lithium iron oxide Li4Fe6O11 (space group C2) / HSE / net magnetic moment per f.u.: 0.00 Bohr magnetons
thallium scandium oxide TlSc5O8 (space group C2/m) / r²SCAN / net magnetic moment per f.u.: 0.00 Bohr magnetons
uranium cobalt silicide UCo2Si2 (space group C2/m) / r²SCAN / net magnetic moment per f.u.: 0.00 Bohr magnetons
ZrVS2Se2 (space group P-3m1) / r2SCAN+rVV10 (remark: another spin order may be lower) / net magnetic moment per f.u.: 1.05 Bohr magnetons
vanadium aluminum germanide V6AlGe (space group Pm-3) / r²SCAN (remark: doubtful) / net magnetic moment per f.u.: 2.54 Bohr magnetons
CsAu (space group Cmcm) / HSEsol / net magnetic moment per f.u.: 0.00 Bohr magnetons
intermetallic Fe3Pt2Pd (space group P4/mmm) / GGA-PBEsol (remark: another spin order may be lower) / net magnetic moment per f.u.: 9.71 Bohr magnetons
intermetallic Cr2Ru3Ga (space group P4/mmm) / optB88-vdW+SOC (remark: another spin order may be lower) / net magnetic moment per f.u.: 3.11 Bohr magnetons